Simulation summary

BaAgP (P2$_{1}$3); r2SCAN+rVV10; unit cell volume 318.0 Å³; number of atoms in the cell 12; volume per atom 26.50 Å³
Heusler TiNi$_{2}$Al; SevenNet-0 (machine-learned potential); unit cell volume 204.3 Å³; number of atoms in the cell 16
rock-salt LaN (Fm-3m); rev-vdW-DF2; unit cell volume (8 atoms) 149.9 Å³; volume per atom 18.74 Å³
Mg$_{8}$Al (I4/mmm); DFT-HSE06; unit cell volume 397.7 Å³; number of formula units Z 2